1. tetragonal Fe3Ni2 (space group P4/mmm): a learned potential, harmonic, at constant volume, without any electrons' part, on a structure that the potential relaxed and DFT didn't harmonic heat capacity at 298 K by a learned potential 114.5 J/(mol K)
2. monoclinic Ni3AuSn2Sb (space group Cm): PBEsol+DMFT electronic heat capacity coefficient 8.883 mJ/(mol K²)
3. orthorhombic Ti12In3Sn (space group Pmmm): r2SCAN meta-GGA energy above the convex hull 14 meV/atom, atomisation energy per atom 4.39 eV per atom, DOS at the Fermi level 0.92 per eV per atom, Sommerfeld parameter γ from the bare DOS at EF 34.7 mJ/(mol K²), D_calc 5.86 g cm⁻³
4. ScRhSnAl4 (space group P4/mmm): PBEsol+DMFT electronic heat capacity coefficient 5.481 mJ/(mol K²)
5. monoclinic HgPu(SO4)2 (space group C2/m): r2SCAN+rVV10 energy above the convex hull 109 meV/atom, atomisation energy per atom 4.54 eV per atom, DOS at the Fermi level 0.15 per eV per atom, Sommerfeld parameter γ from the bare DOS at EF 4.2 mJ/(mol K²), D_calc 5.22 g cm⁻³, ΔHf (incl. SOC) -1.752 eV per atom
6. LaCoIn5 (space group P4/mmm): PBEsol+DMFT electronic heat capacity coefficient 7.217 mJ/(mol K²)
7. hexagonal Y3NiGa3Si2 (space group P-62m): PBEsol+DMFT electronic heat capacity coefficient 9.387 mJ/(mol K²)
8. trigonal GaSb4Te7 (space group P-3m1): r2SCAN+rVV10 energy above the convex hull 40 meV/atom, atomisation energy per atom 2.78 eV per atom, DOS at the Fermi level 0.27 per eV per atom, Sommerfeld parameter γ from the bare DOS at EF 7.8 mJ/(mol K²), D_calc 6.40 g cm⁻³, ΔHf (incl. SOC) -0.131 eV per atom
9. orthorhombic LaSc4Te6 (space group Cmcm): r2SCAN+rVV10 energy above the convex hull 38 meV/atom, atomisation energy per atom 4.77 eV per atom, DOS at the Fermi level 0.50 per eV per atom, Sommerfeld parameter γ from the bare DOS at EF 13.0 mJ/(mol K²), D_calc 5.88 g cm⁻³, ΔHf (incl. SOC) -1.480 eV per atom
10. orthorhombic BaLaAgSi3 (space group Fmmm): r2SCAN meta-GGA energy above the convex hull 26 meV/atom, atomisation energy per atom 4.41 eV per atom, DOS at the Fermi level 0.56 per eV per atom, Sommerfeld parameter γ from the bare DOS at EF 7.92 mJ/(mol K²), D_calc 5.30 g cm⁻³
11. hexagonal CaNiAl9 (space group P63/mmc): r2SCAN meta-GGA Cv(50 K) 41 J/(mol K), Cv(100 K) 128 J/(mol K), Cv(200 K) 218 J/(mol K), Cv(298 K) 246 J/(mol K), Cv(600 K) 267 J/(mol K), Cv(1000 K) 272 J/(mol K)
12. Sb57Te28Se15 glass (at.%): r2SCAN+rVV10 (remark: a learned potential made the glass) phonon contribution to the entropy at 300 K 5.86 k_B per atom, vibrational zero-point energy 18.2 meV/atom
13. cubic V (vanadium) (space group Im-3m): PBEsol+DMFT electronic heat capacity coefficient 5.547 mJ/(mol K²) [observed: Sommerfeld coefficient = 9.8 mJ/(mol K²) (bcc)]
14. orthorhombic Ti3SnO8 (space group C222): r2SCAN meta-GGA αV/3 (300 K) 3.512 ppm/°C, heat-capacity-weighted average of the mode Grüneisen parameters at 300 K 0.776, isobaric heat capacity at 300 K 221.3 J/(mol K), entropy at 298.15 K 202.8 J/(mol K)
15. orthorhombic Fe3RhIr2 (space group Cmmm): r2SCAN meta-GGA energy above the convex hull 4 meV/atom, atomisation energy per atom 5.82 eV per atom, DOS at the Fermi level 0.27 per eV per atom, Sommerfeld parameter γ from the bare DOS at EF 3.78 mJ/(mol K²), D_calc 13.61 g cm⁻³, ΔHf (incl. SOC) -0.200 eV per atom
16. orthorhombic CaIr2In3 (space group Cmcm): r2SCAN meta-GGA energy above the convex hull 51 meV/atom, atomisation energy per atom 4.32 eV per atom, DOS at the Fermi level 0.53 per eV per atom, Sommerfeld parameter γ from the bare DOS at EF 7.50 mJ/(mol K²), D_calc 10.07 g cm⁻³, ΔHf (incl. SOC) -0.389 eV per atom
17. cubic LaCuSn (space group F-43m): PET-OMAD-S (machine-learned potential) frequency of the lowest Γ-point optical mode (negative values denote imaginary frequencies) 131.7 cm⁻¹, αV/3 (300 K) 14.31 ppm/°C, heat-capacity-weighted average of the mode Grüneisen parameters at 300 K 1.861, isobaric heat capacity at 300 K 74.70 J/(mol K), entropy at 298.15 K 129.21 J/(mol K)
18. orthorhombic LaScGa (space group Pnma): r2SCAN meta-GGA energy above the convex hull 0.0 meV/atom, atomisation energy per atom 4.14 eV per atom, DOS at the Fermi level 0.14 per eV per atom, Sommerfeld parameter γ from the bare DOS at EF 0.96 mJ/(mol K²), D_calc 5.37 g cm⁻³
19. rhombohedral ordered Ga0.5Al0.5Bi (space group R3m): r2SCAN+rVV10 phonon entropy Sph(50 K) 17.2 J/(mol K), phonon entropy Sph(100 K) 36.6 J/(mol K), phonon entropy Sph(200 K) 64.2 J/(mol K), phonon entropy Sph(298 K) 82.6 J/(mol K), phonon entropy Sph(600 K) 116.4 J/(mol K), phonon entropy Sph(1000 K) 141.6 J/(mol K)
20. Mg3ZrCo8 (space group R3m): r2SCAN meta-GGA energy above the convex hull 11 meV/atom, atomisation energy per atom 4.12 eV per atom, DOS at the Fermi level 0.87 per eV per atom, Sommerfeld parameter γ from the bare DOS at EF 24.7 mJ/(mol K²), D_calc 6.55 g cm⁻³
21. NaGaBr4 (space group Pnma): r2SCAN+rVV10 phonon entropy Sph(50 K) 63.6 J/(mol K), phonon entropy Sph(100 K) 130.2 J/(mol K), phonon entropy Sph(200 K) 218.4 J/(mol K), phonon entropy Sph(298 K) 274.8 J/(mol K), phonon entropy Sph(600 K) 377.4 J/(mol K), phonon entropy Sph(1000 K) 453.6 J/(mol K)
22. tetragonal CaYRhPd (space group P4mm): r2SCAN meta-GGA energy above the convex hull 41 meV/atom, atomisation energy per atom 4.67 eV per atom, DOS at the Fermi level 0.31 per eV per atom, Sommerfeld parameter γ from the bare DOS at EF 2.96 mJ/(mol K²), D_calc 6.77 g cm⁻³
23. tetragonal SrLaMg2Ru (space group P4/mmm): r2SCAN meta-GGA energy above the convex hull 68 meV/atom, atomisation energy per atom 3.20 eV per atom, DOS at the Fermi level 0.71 per eV per atom, Sommerfeld parameter γ from the bare DOS at EF 8.40 mJ/(mol K²), D_calc 4.24 g cm⁻³
24. NiSb2 with Pb on 6 of 16 Sb sites: r2SCAN meta-GGA (remark: it fails the test of stability) relative volume of formation -10.40 %, enthalpy of formation -0.1003 eV/atom, ΔE vs. competing phases 0.0759 eV/atom
25. YWB4 (space group Pbam): r2SCAN meta-GGA phonon entropy Sph(50 K) 3.0 J/(mol K), phonon entropy Sph(100 K) 16.2 J/(mol K), phonon entropy Sph(200 K) 50.4 J/(mol K), phonon entropy Sph(298 K) 83.4 J/(mol K), phonon entropy Sph(600 K) 165.6 J/(mol K), phonon entropy Sph(1000 K) 236.4 J/(mol K)
26. monoclinic Mg3InGa (space group P21/m): r2SCAN meta-GGA energy above the convex hull 65 meV/atom, atomisation energy per atom 2.16 eV per atom, DOS at the Fermi level 0.32 per eV per atom, Sommerfeld parameter γ from the bare DOS at EF 3.75 mJ/(mol K²), D_calc 4.05 g cm⁻³
27. chalcopyrite NaPN2 (space group I-42d): r2SCAN meta-GGA Cv(50 K) 6.0 J/(mol K), Cv(100 K) 21.6 J/(mol K), Cv(200 K) 46.8 J/(mol K), Cv(298 K) 62.8 J/(mol K), Cv(600 K) 85.6 J/(mol K), Cv(1000 K) 94.0 J/(mol K)
28. wurtzite germanium carbide (GeC): DFT (PBEsol) αV/3 (300 K) 3.296 ppm/°C, heat-capacity-weighted average of the mode Grüneisen parameters at 300 K 0.798, isobaric heat capacity at 300 K 33.10 J/(mol K), entropy at 298.15 K 29.06 J/(mol K)
29. monoclinic Ba3Ag2Ge4 (space group C2/m): r2SCAN meta-GGA energy above the convex hull 35 meV/atom, atomisation energy per atom 3.59 eV per atom, DOS at the Fermi level 0.55 per eV per atom, Sommerfeld parameter γ from the bare DOS at EF 11.61 mJ/(mol K²), D_calc 5.93 g cm⁻³
30. monoclinic LaYO2(O2) (space group Cm): r2SCAN meta-GGA phonon entropy Sph(50 K) 7.2 J/(mol K), phonon entropy Sph(100 K) 30.0 J/(mol K), phonon entropy Sph(200 K) 84.0 J/(mol K), phonon entropy Sph(298 K) 128.4 J/(mol K), phonon entropy Sph(600 K) 221.4 J/(mol K), phonon entropy Sph(1000 K) 295.2 J/(mol K)
31. tetragonal Ti4Zn5 (space group I4/mmm): r2SCAN meta-GGA energy above the convex hull 86 meV/atom, atomisation energy per atom 3.09 eV per atom, DOS at the Fermi level 0.40 per eV per atom, Sommerfeld parameter γ from the bare DOS at EF 8.46 mJ/(mol K²), D_calc 6.23 g cm⁻³
32. Sc3Ni (space group Immm): r2SCAN meta-GGA energy above the convex hull 59 meV/atom, atomisation energy per atom 4.38 eV per atom, DOS at the Fermi level 1.05 per eV per atom, Sommerfeld parameter γ from the bare DOS at EF 9.88 mJ/(mol K²), D_calc 4.01 g cm⁻³